Computed values

1. Bi$_4$MnS$_7$ (bismuth manganese sulfide) (C2/m), (010)-oriented surface, terminated by Bi$_4$MnS$_7$ over Bi$_4$MnS$_7$, from the bulk band edges: r2SCAN CBM depth below vacuum 4.08 eV
2. U$_2$PN$_2$ (P$\bar{3}$m1): HSE12 net magnetic moment μ 0.60 Bohr magnetons per atom